1. Al1 Mg14 O16 Zn1 (Pmmm): r²SCAN energy above the convex hull 110 meV atom⁻¹, cohesive energy Ec 5.14 eV per atom, total density of states (TDOS) at EF 0.019 per eV per atom, bare linear specific-heat coefficient γb 1.6 mJ/(mol K²), ρ_calc 3.78 g cm⁻³